First-principles data

TaGe (space group F-43m) | PET-OMat-S (machine-learned potential) | unit cell volume: 199.5 Å³ | number of atoms in the cell: 8
GaSb (space group P4/mmm) | GGA-PBEsol (remark: doubtful: the k-mesh, or the interpolation on it, may be too coarse) | volume of the conventional unit cell: 46.12 Å³ | number of atoms in the cell: 2 | volume per atom: 23.06 Å³
Ca2VO4 (space group P21/c) | r2SCAN+U | cell volume V: 370.7 Å³ | number of atoms in the cell: 28 | volume per atom: 13.24 Å³
Sc<sub>2</sub>ZnSnO<sub>6</sub> (space group R3) | r²SCAN | volume of the unit cell (hexagonal axes, Z = 3): 347.8 Å³ | volume per atom: 11.59 Å³
PbGeSi<sub>6</sub> (space group Cm) | HSE | unit cell volume (16 atoms): 358.5 Å³
Ni8GeSi7 (space group R3) | MACE-MPA-0 (machine-learned potential) | conventional cell volume (hexagonal axes): 548.4 Å³ | number of formula units Z: 3
W<sub>4</sub>Cr<sub>3</sub> (space group C2/m) | GGA-PBEsol | unit cell volume: 195.4 Å³ | number of atoms in the cell: 14 | volume per atom: 13.96 Å³
Gd<sub>6</sub>Tl<sub>2</sub>BN (space group Fm-3m) | r²SCAN | conventional cell volume (40 atoms): 994.4 Å³ | volume per atom: 24.86 Å³
Sc<sub>3</sub>CoPt<sub>2</sub> (space group P4/mmm) | GGA-PBEsol | conventional cell volume: 98.87 Å³ | number of atoms in the cell: 6
MnNi (space group P4/mmm) | LDA | volume of the conventional unit cell (Z = 1): 21.00 Å³
MnMoI<sub>6</sub> (space group R3) | r2SCAN+U+rVV10 | cell volume (hexagonal axes, 24 atoms): 848.2 Å³
AgIn8 (space group I4/mmm) | r²SCAN | unit cell volume (18 atoms): 448.2 Å³